DFT results

[r²SCAN+rVV10] Be4Na2SiP2 (I4/mmm): unit-cell volume (18 atoms) = 260.6 Å³
[rMS-RPBEl] AlGa2BN4 (R3m): unit-cell volume (hexagonal axes, Z = 3) = 238.2 Å³
[r²SCANh] GaAl2N3 (I4/mmm): unit-cell volume = 102.8 Å³, number of formula units Z = 2
[r²SCAN+SOC] GaCuLa (Imm2): unit-cell volume (Z = 4) = 257.2 Å³
[r2SCAN] Mo2CuK3O8 (P21/c): unit-cell volume = 471.8 Å³, number of formula units Z = 2, volume per atom = 16.85 Å³
[r2SCAN] Hg2Ni2SF6 (Fd-3m): unit-cell volume (88 atoms) = 1231 Å³
[PBEsol] beta-tin nitride (P63/m): unit-cell volume = 232.1 Å³, number of formula units Z = 2
[SevenNet-0 (machine-learned potential)] TiCrHfN3 (Imm2): unit-cell volume (Z = 2) = 122.5 Å³
[PET-MAD-S 1.6 (machine-learned potential)] Nb3HfN4 (C2/m): unit-cell volume = 178.8 Å³, number of formula units Z = 2
[MACE-MPA-0 (machine-learned potential)] LuTaO4 (P21): unit-cell volume (12 atoms) = 142.0 Å³
[PBEsol] Sn2CuAu2Ni3 (Pm): unit-cell volume = 117.6 Å³, number of atoms in the cell = 8
[r²SCAN+U] nickel tungstate (I41md): unit-cell volume (Z = 4) = 260.2 Å³
[r²SCAN+D4] monoclinic germanium phosphide: unit-cell volume (Z = 12) = 516.7 Å³
[PW91] mercury indium selenide (C2): unit-cell volume (14 atoms) = 424.1 Å³, volume per atom = 30.29 Å³
[LDA] KAuF4 (P4/mmm): unit-cell volume = 108.6 Å³, number of formula units Z = 1, volume per atom = 18.10 Å³
[MEAM (force field)] CoFe4 (I4/mmm): unit-cell volume = 116.8 Å³, number of formula units Z = 2